Compound, Symmetry, Method, ωp (E ∥ a) [eV], c-axis plasma frequency [eV]
YZnSn, P63/mmc, PBEsol + SOC, 2.9, 2.0